Computed values

Sn7Ge [Cm] by GGA-PBE -> unit cell volume 566.1 Å³, number of atoms in the cell 16
YDy [Pm-3m, no. 221] by PET-OMat-S (machine-learned potential) (remark: not the ground state) -> cell volume V 64.42 Å³, number of atoms in the cell 2, volume per atom 32.21 Å³